DFT results

CaZnBr4 (space group Cmcm, orthorhombic) by r²SCAN+rVV10 -> volume 30.4 A^3/atom
Tm6RuTe2 (space group P-62m, hexagonal), face: (0 0 1) by a learned potential, on slabs that it relaxed and DFT didn't -> weighted surface energy ⟨γ⟩ from the Wulff construction (slabs optimised with an ML potential, not with DFT) 0.94 J/m², percentage area of the dominant form in the equilibrium habit, from slabs optimised with a machine-learned interatomic potential and not DFT 63 %, Wulff shape flatness (MLIP-relaxed slabs, no DFT relaxation) 1, elongation of the equilibrium crystal shape from slabs relaxed with a machine-learned potential rather than DFT 1.51, Wulff shape sphericity (MLIP-relaxed slabs, no DFT relaxation) 0.91, relative area of the {001} form in the equilibrium morphology (slabs optimised with a machine-learning force field, not by DFT) 3 %
Mg2Ag7ZnSb2 (space group Cmmm, orthorhombic) by DFT (r2SCAN) -> silver 4d density of states at the Fermi energy per eV per silver atom 0.045, zinc 3d density of states at the Fermi energy per eV per zinc atom 0.007, antimony 5s density of states at the Fermi energy per eV per antimony atom 0.028, antimony 5p density of states at the Fermi energy per eV per antimony atom 0.75
PdGeS3 (space group C2/m, monoclinic), V_S defect, on the 4i (0.42, 0, 0.71) site by r²SCAN+rVV10 with HSE06 band edges -> no. of unpaired electrons for defect charge 0 0.00, no. of unpaired electrons for defect charge -1 1, no. of unpaired electrons for defect charge -2 0.00
TaNb2AsP2 (space group Imm2, orthorhombic) by DFT (r2SCAN) -> min. optical phonon freq. at Γ (imag. as negative) 57.42 cm-1
defect chalcopyrite ZnGa2Te4 by a fit to the RPA's screening (on r²SCAN's bands) -> screening parameter μ 1.15 Å⁻¹
Sc4Pt2Au (space group R-3m) by DFT (r2SCAN) -> λ at the reflectance dip 440 nm, reflectance at the local minimum of the reflection spectrum 24 %
LaRhSbO6 (space group P312, trigonal) by hybrid DFT (HSE06) -> theoretical smallest direct gap 1.79 eV
Si0.375Ge0.625/Ge heterostructure on a (001) Si0.25Ge0.75 substrate by HSE06 with spin–orbit coupling -> E_c(Ge) - E_c(Si0.375Ge0.625) 0.172 eV, E_v(Si0.375Ge0.625) - E_v(Ge) -0.337 eV, theoretical bandgap of Si0.375Ge0.625 0.869 eV, theoretical bandgap of Ge 0.704 eV
B3 ZnO, C_O defect by r²SCAN with HSE06 band edges -> zero-phonon line for hole capture in charge state 0 1.29 eV, structural relaxation energy after a defect of charge 0 captures a hole 0.48 eV, mean phonon energy ħω for hole capture at q = 0 44 meV, lower limit of the Huang-Rhys parameter for hole capture at q = 0 10.9, classical NMP hole-capture barrier (initial charge state 0) 0.35 eV, peak photon energy emitted if hole capture by the 0 charge state is radiative 0.81 eV
ZrTa3Fe8 (space group R3m, rhombohedral) by DFT (r2SCAN) -> net magnetic moment μ 1.33 μB per atom
Ba2SeTe (space group R3m, rhombohedral) by DFT (PBEsol) (remark: without LO-TO splitting) -> highest optical phonon frequency at Γ 126 cm-1
ScSbO4 (space group P2/c, monoclinic) by DFT (r2SCAN) -> ρ 5.48 g/cm³, E_hull (compound itself excluded from the hull) -87 meV atom⁻¹, cohesive energy per atom 5.55 eV/atom
ScAu3 (space group Pmmn, orthorhombic) by DFT (r2SCAN) -> median phonon energy weighted by contribution to the resistivity at 77 K 8.1 meV
LaMg2Au4In (space group R-3m, rhombohedral) by DFT (r2SCAN) -> mean Bader charge on lanthanum atoms 1.70 e, mean Bader charge on magnesium atoms 1.58 e, mean Bader charge on gold atoms -1.35 e, mean Bader charge on indium atoms 0.54 e
Sn6Te3Se2S (space group C2/m, monoclinic) by r²SCAN+rVV10 -> stiffness matrix element C44 50.0 GPa, stiffness matrix element C55 50.2 GPa, stiffness matrix element C66 33.3 GPa, stiffness matrix element C15 -21.7 GPa, stiffness matrix element C25 21.9 GPa, stiffness matrix element C35 -0.1 GPa
Cs2SeS4 (space group C2/m, monoclinic) by r²SCAN+rVV10 -> CBM effective mass 0.66 m_e
film of TiO2 (100) [P4_2/mnm] on CaMg2N2 (0001) by r²SCAN+rVV10 -> ideal work of separation 1.01 J/m², minimum interfacial distance 2.02 Å, interfacial dipole shift 1.71 eV
α-PbO2-type GeO2 (space group Pbcn), at 600 K by DFT (r2SCAN) -> κ_lat 13 W m-1 K-1, lattice thermal conductivity κ_l in the absence of isotopic disorder 13 W m-1 K-1, κ_ph with boundary scattering for 100 nm grains 9.0 W m-1 K-1, phonon thermal diffusivity 3.1 mm²/s, ρc_v 4.06 MJ/(m³ K), C_v-weighted anharmonic phonon linewidth as % of frequency 2.0
Tl2CrNp2S6 (space group C2/m) by r²SCAN+rVV10 -> shortest Cr–S bond length 2.48 Å, shortest Np–S bond length 2.72 Å, shortest Tl–S bond length 3.15 Å
TiVAl2 (space group P4/mmm, tetragonal) by DFT (r2SCAN) -> small-sphere absorption in water over the 400–700 nm range 15 μm²/μm³, small-sphere absorption in water over the 700–1350 nm range 4.6 μm²/μm³
Hf2AlSi2(110) slab (space group Immm, orthorhombic), top layer half a layer of Al, then Si by DFT (r2SCAN) -> work function φ 4.31 eV
Sn2InSbTe5 (space group Cmc21), sheet, 2 layers by r²SCAN+rVV10 -> CBM depth below vacuum 3.70 eV
Ag3PSe4 (space group I-42m, tetragonal), electron transport by r²SCAN with spin–orbit coupling (remark: The undoped crystal's own electrons and holes change the coefficient by 10 μV/K or more up to 10¹⁸ per cm³ at 900 K, and the second set's often at heavier doping and lower temperature too. Those values hang on the gap, and on giving electrons and holes the same relaxation time. r2SCAN usually makes a gap too narrow. HSE06 gives these bands a gap of 1.29 eV) -> peak τ-scaled power factor σS²/τ at 600 K under the constraint abs(S) ≥ 100 μV K⁻¹ 3.5 ×10¹⁰ W/(m K² s)